Simulation summary

According to PBE, YNbO4 (space group P2/c) has a volume of the conventional unit cell (Z = 2) of 150.1 Å³.
At the HSE06 level, Ag2CoNi (space group P-6m2) (remark: doubtful: the cell isn't fully relaxed) shows a unit cell volume (8 atoms) of 122.1 Å³.
At the PBEsol level, monoclinic FeNbO4 (space group P2/c) (remark: not the ground state) shows a unit cell volume of 129.6 Å³, a number of atoms in the cell of 12 and a volume per atom of 10.80 Å³.
According to PBEsol, SrPtO3 (space group P6322) has a unit cell volume of 151.7 Å³ and a number of formula units Z of 2.
At the LDA level, NiZn (space group R-3m) shows a unit cell volume (hexagonal axes, Z = 3) of 67.61 Å³.
At the MACE-MPA-0 (machine-learned potential) level, Ti2IrAg (space group P4/mmm) shows a cell volume V (4 atoms) of 63.23 Å³.
At the PBEsol level, AuO2Sb (space group R-3m) shows a unit cell volume (hexagonal axes, 12 atoms) of 204.2 Å³ and a volume per atom of 17.02 Å³.
At the PBEsol level, Ba3Sn2 (space group P43212) shows a unit cell volume (20 atoms) of 766.1 Å³.